DFT results

Crystal	Space group	System	Theory	Result
MgSnGeO₅	#15	recoil-free γ-ray resonance absorption by tin-119	DFT (r2SCAN)	δ(Sn) relative to CaSnO₃ or SnO₂ 0.05 mm/s; ΔE_Q(Sn) 0.82 mm/s; tin electric field gradient (V_zz) -8.92 ×10²¹ V/m²; EFG asymmetry parameter η at the Sn site 0.84
Hf5Sn2C3	R-3m	119Sn Mössbauer spectrum	DFT (r2SCAN)	δ(Sn) relative to CaSnO₃ or SnO₂ 2.00 mm/s; ΔE_Q(Sn) 2.37 mm/s; tin electric field gradient (V_zz) -28.5 ×10²¹ V/m²; EFG asymmetry parameter η at the Sn site 0.00
Nb₆IrSn	#200	recoil-free γ-ray resonance absorption by tin-119	DFT (r2SCAN)	δ(Sn) relative to CaSnO₃ or SnO₂ 1.44 mm/s; ΔE_Q(Sn) 0.00 mm/s
Ca₃Au₉Sn₂	#71	recoil-free γ-ray resonance absorption by tin-119	DFT (r2SCAN)	δ(Sn) relative to CaSnO₃ or SnO₂ 2.06 mm/s; ΔE_Q(Sn) -0.63 mm/s; tin electric field gradient (V_zz) 7.43 ×10²¹ V/m²; EFG asymmetry parameter η at the Sn site 0.33
Mn₂CoSn	#44	recoil-free γ-ray resonance absorption by tin-119	DFT (r2SCAN)	δ(Sn) relative to CaSnO₃ or SnO₂ 1.45 mm/s; ΔE_Q(Sn) 0.38 mm/s; tin electric field gradient (V_zz) -4.49 ×10²¹ V/m²; EFG asymmetry parameter η at the Sn site 0.30
In₆SnBi₂	#12	recoil-free γ-ray resonance absorption by tin-119	r2SCAN+rVV10	δ(Sn) relative to CaSnO₃ or SnO₂ 2.65 mm/s; ΔE_Q(Sn) 1.15 mm/s; tin electric field gradient (V_zz) -12.4 ×10²¹ V/m²; EFG asymmetry parameter η at the Sn site 0.85
CrSnMoO6	P42nm	119Sn Mössbauer spectrum	DFT (r2SCAN)	δ(Sn) relative to CaSnO₃ or SnO₂ 0.19 mm/s; ΔE_Q(Sn) -0.53 mm/s; tin electric field gradient (V_zz) 6.34 ×10²¹ V/m²; EFG asymmetry parameter η at the Sn site 0.07
SnAs2Te4	R-3m	119Sn Mössbauer spectrum	r2SCAN+rVV10	δ(Sn) relative to CaSnO₃ or SnO₂ 3.32 mm/s; ΔE_Q(Sn) 0.00 mm/s; tin electric field gradient (V_zz) 0.008 ×10²¹ V/m²; EFG asymmetry parameter η at the Sn site 0.00